DFT results

Formula & Symmetry & System & Theory & Result \\
\hline
C12H12O2 & P2_1/c, #14 & - & r2SCAN+rVV10 & elastic constant C44 13.8 GPa; elastic constant C55 5.8 GPa; elastic constant C66 7.1 GPa; elastic constant C15 4.5 GPa; elastic constant C25 -2.3 GPa; elastic constant C35 1.2 GPa \\
Co3RhSe8 & C2/m & - & r2SCAN+rVV10 & principal component of the electric field gradient at the rhodium site 0.91 ×10²¹ V/m²; η_Q(Rh) 0.51 \\
gold(III) phosphate (AuPO4) & C2/c, #15 & positive charge carriers (holes) & r2SCAN+SOC & maximum S²σ/τ at 300 K 25 ×10¹⁰ W/(m K² s); maximum S²σ/τ at 600 K 28 ×10¹⁰ W/(m K² s); maximum S²σ/τ at 900 K 27 ×10¹⁰ W/(m K² s) \\
calcium carbide (CaC2) & P2/m, #10 & (102) surface plane & r2SCAN & surface energy per unit area 0.61 J/m2 \\
Ta2LaSrO3N3 & P1, #1 & - & r2SCAN & average atomic basin volume of strontium from Bader analysis 15.7 Å^3; average atomic basin volume of lanthanum from Bader analysis 18.2 Å^3; average atomic basin volume of tantalum from Bader analysis 9.5 Å^3; average atomic basin volume of oxygen from Bader analysis 12.4 Å^3; average atomic basin volume of nitrogen from Bader analysis 14.0 Å^3 \\
BiSrNa2H & P4/mmm, #123 & - & r2SCAN+rVV10 & theoretical E_g (direct) 1.55 eV; theoretical band gap with SOC 0.00 eV \\
RuK2F6 & P-3m1, #164 & - & PBEsol & incompressibility 28 GPa \\
Bi10Te3 & R-3m, #166 & - & r2SCAN & net magnetic moment μ 0.00 Bohr magnetons per atom \\
Mg2SrAs2 & P-3m1, #164 & - & r2SCAN+rVV10 & volume 24.8 Å³ per atom \\
Ca3YHf2As6 & C2/m & (010) surface, 17.8 Å film & PBEsol & surface energy per unit area 1.20 J/m2 \\
lutetium scandate (LuScO3) & P6_3cm, #185 & - & r2SCAN & lattice thermal conductivity along the most conductive direction at 300 K (BTE, r2SCAN) 9.50 W/(m·K) \\
FeCo3Ge & Cmcm & - & r2SCAN & density 8.85 g/cm³ \\